Calculations on Tl₂HfW₃O₁₂ in R3̄m, rhombohedral with r2SCAN meta-GGA yield a ⟨q_Bader⟩(Tl) of 0.87 e, a ⟨q_Bader⟩(Hf) of 2.76 e, a ⟨q_Bader⟩(W) of 3.20 e and a ⟨q_Bader⟩(O) of -1.17 e.
With r2SCAN meta-GGA, we obtain for MgAg₂Sb in P4/mmm, tetragonal a ⟨q_Bader⟩(Mg) of 1.60 e, a ⟨q_Bader⟩(Ag) of -0.35 e and a ⟨q_Bader⟩(Sb) of -0.90 e.
Calculations on K₂Ce(NO₃)₆ in P2₁/c, monoclinic with r2SCAN meta-GGA yield a ⟨q_Bader⟩(K) of 0.92 e, a ⟨q_Bader⟩(Ce) of 2.43 e, a ⟨q_Bader⟩(N) of 0.91 e and a ⟨q_Bader⟩(O) of -0.54 e.
With r2SCAN meta-GGA, we obtain for CaTi₂Pt₂ in I4/mmm, tetragonal a ⟨q_Bader⟩(Ca) of 1.42 e, a ⟨q_Bader⟩(Ti) of 1.40 e and a ⟨q_Bader⟩(Pt) of -2.11 e.
With r2SCAN+U, we obtain for Ca2VO3 in P-3m1 a ⟨q_Bader⟩(Ca) of 1.50 e, a ⟨q_Bader⟩(V) of 1.48 e and a ⟨q_Bader⟩(O) of -1.49 e.
With r2SCAN meta-GGA, we obtain for Hf2ZrIrCu2Al3 in Amm2 a ⟨q_Bader⟩(Hf) of 1.54 e, a ⟨q_Bader⟩(Zr) of 1.53 e, a ⟨q_Bader⟩(Ir) of -4.20 e, a ⟨q_Bader⟩(Cu) of -2.33 e and a ⟨q_Bader⟩(Al) of 1.42 e.
With r2SCAN meta-GGA, we obtain for NbMnRhGa in F4̄3m, cubic a ⟨q_Bader⟩(Nb) of 0.99 e, a ⟨q_Bader⟩(Mn) of 0.22 e, a ⟨q_Bader⟩(Rh) of -1.14 e and a ⟨q_Bader⟩(Ga) of -0.07 e.
With r2SCAN meta-GGA, we obtain for BaMg2Zn4Al in R-3m a ⟨q_Bader⟩(Ba) of 1.21 e, a ⟨q_Bader⟩(Mg) of 1.44 e, a ⟨q_Bader⟩(Zn) of -1.08 e and a ⟨q_Bader⟩(Al) of 0.22 e.
Calculations on HfZrCo₂Zn in Imm2, orthorhombic with r2SCAN meta-GGA yield a ⟨q_Bader⟩(Hf) of 1.39 e, a ⟨q_Bader⟩(Zr) of 1.41 e, a ⟨q_Bader⟩(Co) of -1.21 e and a ⟨q_Bader⟩(Zn) of -0.39 e.
With r2SCAN meta-GGA, we obtain for CePd₂In in P6₃/mmc, hexagonal a ⟨q_Bader⟩(Ce) of 1.53 e, a ⟨q_Bader⟩(Pd) of -0.89 e and a ⟨q_Bader⟩(In) of 0.25 e.
Calculations on Y4PNS2 in P2/m with r2SCAN meta-GGA yield a ⟨q_Bader⟩(Y) of 1.81 e, a ⟨q_Bader⟩(P) of -2.04 e, a ⟨q_Bader⟩(N) of -2.05 e and a ⟨q_Bader⟩(S) of -1.56 e.
With r2SCAN+rVV10, we obtain for Y₂AsTe in P6₃/mmc, hexagonal a ⟨q_Bader⟩(Y) of 1.72 e, a ⟨q_Bader⟩(As) of -2.02 e and a ⟨q_Bader⟩(Te) of -1.43 e.
With r2SCAN meta-GGA, we obtain for NaY2RuO6 in P21/c a ⟨q_Bader⟩(Na) of 0.86 e, a ⟨q_Bader⟩(Y) of 2.25 e, a ⟨q_Bader⟩(Ru) of 2.11 e and a ⟨q_Bader⟩(O) of -1.24 e.
With r2SCAN meta-GGA, we obtain for Nb₂Pd₄Au₃ in C2/m, monoclinic a ⟨q_Bader⟩(Nb) of 1.54 e, a ⟨q_Bader⟩(Pd) of -0.35 e and a ⟨q_Bader⟩(Au) of -0.56 e.
Calculations on Al10Si2O19 in Pm with r2SCAN meta-GGA yield a ⟨q_Bader⟩(Al) of 2.58 e, a ⟨q_Bader⟩(Si) of 3.32 e and a ⟨q_Bader⟩(O) of -1.71 e.
With r2SCAN+rVV10, we obtain for KPuSe₄ in P4/nbm, tetragonal a ⟨q_Bader⟩(K) of 0.81 e, a ⟨q_Bader⟩(Pu) of 1.71 e and a ⟨q_Bader⟩(Se) of -0.63 e.
With r2SCAN meta-GGA, we obtain for Y₂Pt₄CuP₃ in P4̄m2, tetragonal a ⟨q_Bader⟩(Y) of 1.84 e, a ⟨q_Bader⟩(Pt) of -0.79 e, a ⟨q_Bader⟩(Cu) of 0.13 e and a ⟨q_Bader⟩(P) of -0.22 e.
Calculations on CsNaB2Cl8 in P-3 with r2SCAN+rVV10 yield a ⟨q_Bader⟩(Cs) of 0.88 e, a ⟨q_Bader⟩(Na) of 0.89 e, a ⟨q_Bader⟩(B) of 2.04 e and a ⟨q_Bader⟩(Cl) of -0.73 e.
Calculations on NiFeO₃ in R3, rhombohedral with r2SCAN+U yield a ⟨q_Bader⟩(Ni) of 1.38 e, a ⟨q_Bader⟩(Fe) of 1.94 e and a ⟨q_Bader⟩(O) of -1.11 e.
Calculations on SrPd₄As₆ in C2/c, monoclinic with r2SCAN meta-GGA yield a ⟨q_Bader⟩(Sr) of 1.48 e, a ⟨q_Bader⟩(Pd) of -0.28 e and a ⟨q_Bader⟩(As) of -0.06 e.
Calculations on C₁₅H₁₃KN₂OS₂ in P1̄, triclinic with r2SCAN+rVV10 yield a ⟨q_Bader⟩(K) of 0.85 e, a ⟨q_Bader⟩(C) of 0.16 e, a ⟨q_Bader⟩(O) of -1.14 e, a ⟨q_Bader⟩(N) of -1.29 e, a ⟨q_Bader⟩(H) of 0.05 e and a ⟨q_Bader⟩(S) of -0.14 e.
Calculations on Ti₅TaOs₄ in P4/mmm, tetragonal with r2SCAN meta-GGA yield a ⟨q_Bader⟩(Ti) of 1.42 e, a ⟨q_Bader⟩(Ta) of -0.67 e and a ⟨q_Bader⟩(Os) of -1.60 e.
Calculations on C₁₂H₁₄Cl₂N₂Zn in C2/c, monoclinic with r2SCAN+rVV10 yield a ⟨q_Bader⟩(N) of -1.22 e, a ⟨q_Bader⟩(H) of 0.17 e, a ⟨q_Bader⟩(Zn) of 1.18 e, a ⟨q_Bader⟩(C) of 0.02 e and a ⟨q_Bader⟩(Cl) of -0.70 e.
Calculations on CdZnSn₂Sb₄ in I4̄, tetragonal with r2SCAN+rVV10 yield a ⟨q_Bader⟩(Cd) of 0.31 e, a ⟨q_Bader⟩(Zn) of 0.34 e, a ⟨q_Bader⟩(Sn) of 0.38 e and a ⟨q_Bader⟩(Sb) of -0.35 e.
Calculations on Sn₂SeS in Pmn2₁, orthorhombic with r2SCAN+rVV10 yield a ⟨q_Bader⟩(Sn) of 0.94 e, a ⟨q_Bader⟩(Se) of -0.88 e and a ⟨q_Bader⟩(S) of -1.01 e.
Calculations on Sr₈Mg₂In in Imm2, orthorhombic with r2SCAN meta-GGA yield a ⟨q_Bader⟩(Sr) of 1.03 e, a ⟨q_Bader⟩(Mg) of -2.67 e and a ⟨q_Bader⟩(In) of -2.91 e.
With r2SCAN meta-GGA, we obtain for Co₂S₃ in R3̄c, rhombohedral a ⟨q_Bader⟩(Co) of 0.79 e and a ⟨q_Bader⟩(S) of -0.53 e.
Calculations on YRuIrB₂ in I4̄m2, tetragonal with r2SCAN meta-GGA yield a ⟨q_Bader⟩(Y) of 1.83 e, a ⟨q_Bader⟩(Ru) of -0.43 e, a ⟨q_Bader⟩(Ir) of -0.97 e and a ⟨q_Bader⟩(B) of -0.22 e.
With r2SCAN meta-GGA, we obtain for NaAu2 in Fd-3m a ⟨q_Bader⟩(Na) of 0.82 e and a ⟨q_Bader⟩(Au) of -0.41 e.
With r2SCAN+rVV10, we obtain for K₂Hg₂Bi in Immm, orthorhombic a ⟨q_Bader⟩(K) of 0.76 e, a ⟨q_Bader⟩(Hg) of -0.41 e and a ⟨q_Bader⟩(Bi) of -0.69 e.
With r2SCAN meta-GGA, we obtain for CeAl in Cmcm, orthorhombic a ⟨q_Bader⟩(Ce) of 0.92 e and a ⟨q_Bader⟩(Al) of -0.92 e.
With r2SCAN meta-GGA, we obtain for Hf₂NbSn in P4/mmm, tetragonal a ⟨q_Bader⟩(Hf) of 0.82 e, a ⟨q_Bader⟩(Nb) of -0.42 e and a ⟨q_Bader⟩(Sn) of -1.22 e.